Bi$_{2}$OSe$_{2}$ in P4/nmm by PBEsol, with HSE06's band energies => acoustic phonon contribution to electron resistivity (to the nearest 5%) 0.00 %, electron momentum relaxation time 29 fs, best-axis electron mobility from a full-matrix-element calculation 640 cm² V⁻¹ s⁻¹, abs(S) at n$_{e}$ = 10¹⁸ cm⁻³ (same model) 410 μV/K, conduction-band density-of-states mass from the HSE06 band structure 0.81 mₑ, electron mobility perpendicular to the c axis 640 cm² V⁻¹ s⁻¹